{"compound": "BaNiS2", "space_group": "P4/nmm, no. 129", "method": "PET-MAD-S 1.6 (machine-learned potential)", "unit cell volume (8 atoms) [Å³]": 172.9}
{"compound": "zinc-blende SnC", "method": "r2SCAN+SOC", "cell volume (Z = 4) [Å³]": 129.5}
{"compound": "AuInAg2", "space_group": "P4mm, no. 99", "method": "hybrid DFT (HSE06)", "unit-cell volume [Å³]": 75.92, "number of formula units Z": 1}
{"compound": "delafossite ScCuO2", "space_group": "R-3m", "method": "DFT-PBEsol", "cell volume V (hexagonal axes, Z = 3) [Å³]": 151.3}
{"compound": "SiGe5P8", "space_group": "Pm, no. 6", "method": "AM05", "conventional cell volume [Å³]": 315.2, "number of formula units Z": 1}
{"compound": "rock-salt CaTe", "space_group": "Fm-3m", "method": "PET-OMat-S (machine-learned potential)", "unit cell volume [Å³]": 262.1, "number of formula units Z": 4, "volume per atom [Å³]": 32.77}
{"compound": "CaAuHg3", "space_group": "I4mm, no. 107", "method": "vdW-DF3-opt2", "unit cell volume [Å³]": 247.5, "number of atoms in the cell": 10}
{"compound": "Hf2TiW3C2", "space_group": "P3m1", "method": "DFT (r2SCAN)", "cell volume [Å³]": 119.3, "number of formula units Z": 1}
{"compound": "ordered ZnS0.4Te0.6", "space_group": "R3m, no. 160", "method": "DFT (LDA)", "unit cell volume (hexagonal axes) [Å³]": 703.0, "number of atoms in the cell": 30}
{"compound": "Ag2Se3", "space_group": "Immm, no. 71", "method": "DFT-PBEsol", "unit cell volume (10 atoms) [Å³]": 217.8}
{"compound": "Sr2CoWO6", "space_group": "Fm-3m, no. 225", "method": "DFT-PBEsol", "volume of the unit cell (40 atoms) [Å³]": 485.9}
{"compound": "Li4Mg24Zn8Hf3O40", "space_group": "P1, no. 1", "method": "DFT (r2SCAN)", "volume of the unit cell (Z = 1) [Å³]": 770.2, "volume per atom [Å³]": 9.750}